{"compound": "amorphous HfAl2O5", "system": "interstitial Co, mean over sites", "method": "DFT-HSE06", "remark": "this method failed its lab check; a learned potential made the glass", "effective on-site correlation energy U at charge +2 [eV]": 2.53, "effective on-site correlation energy U at charge +1 [eV]": 0.97}